| Crystal | Symmetry | Case | Functional | Calculated band-gap energy [eV] |
|---|---|---|---|---|
| Y₄C₂TeSe | P6̄m2, No. 187 | - | HSE06 hybrid DFT | 0.00 |
| PbHCl₃ | P1̄, No. 2 | - | r2SCAN+rVV10 | 4.15 |
| Li₅Cu₃ | P4/mmm, No. 123 | - | r2SCAN+D3(BJ) | 0.00 |
| MgIn₂O₄ | P4₁22, No. 91 | - | GW (G0W0 from r2SCAN) | 3.60 |
| Mg₂CdZnO₄ | P4̄m2, No. 115 | +0.5% [001] uniaxial strain | M06-SX | 3.18 |
| Sc4InAl2N7 | R-3m | at 3 GPa | HSE06 hybrid DFT | 1.79 |
| YMgSn₂ | P4/mmm, No. 123 | - | r2SCAN meta-GGA | 0.00 |
| CH₅BN₂S | Pnma, No. 62 | - | HSE06 hybrid DFT | 5.03 |